compound  symmetry  theory  heat of formation [eV per atom]
Ti3S2Se4  P-3m1  r2SCAN+D3(BJ)  -1.39
Ti2Mn2Ir2AlSi  P-4m2  r2SCAN  -0.73